{"compound": "La2AgAu", "space_group": "Amm2", "method": "PBEsol", "unit cell volume (8 atoms) [Å³]": 215.4}
{"compound": "Ge3SSeTe", "space_group": "P3m1, No. 156", "method": "PBEsol", "unit cell volume (6 atoms) [Å³]": 131.2}
{"compound": "MgBeS2", "space_group": "I-42d, No. 122", "method": "HSE06", "volume of the unit cell (Z = 4) [Å³]": 289.0}
{"compound": "orthorhombic Ba2SiO4", "space_group": "Pnma, No. 62", "method": "HSE06", "conventional cell volume (28 atoms) [Å³]": 448.3}
{"compound": "Al4N2PSb", "space_group": "Cm, No. 8", "method": "HSE06", "unit cell volume (16 atoms) [Å³]": 246.5, "volume per atom [Å³]": 15.41}
{"compound": "CuVF4", "space_group": "P1, No. 1", "method": "r²SCAN+U", "cell volume (Z = 13) [Å³]": 978.1, "volume per atom [Å³]": 12.54}
{"compound": "Cu3Sn", "space_group": "Pm-3m", "method": "PBE", "conventional cell volume [Å³]": 59.68, "number of atoms in the cell": 4}
{"compound": "ordered InAs0.5Sb0.5", "space_group": "P-4m2, No. 115", "method": "PBEsol", "volume of the unit cell [Å³]": 125.2, "number of atoms in the cell": 4, "volume per atom [Å³]": 31.30}
{"compound": "cubic BN", "method": "r²SCAN+rVV10", "unit cell volume [Å³]": 46.96, "number of atoms in the cell": 8, "volume per atom [Å³]": 5.870}
{"compound": "Tl3BO3", "space_group": "P6_3/m, No. 176", "method": "r²SCAN+rVV10", "volume of the unit cell [Å³]": 270.2, "number of formula units Z": 2, "volume per atom [Å³]": 19.30}
{"compound": "NbWTe4", "space_group": "P-6m2, No. 187", "method": "rev-vdW-DF2", "volume of the conventional unit cell (6 atoms) [Å³]": 157.9, "volume per atom [Å³]": 26.32}
{"compound": "Os3IrSi4", "space_group": "R3", "method": "r2SCAN", "unit-cell volume (hexagonal axes) [Å³]": 325.9, "number of formula units Z": 3}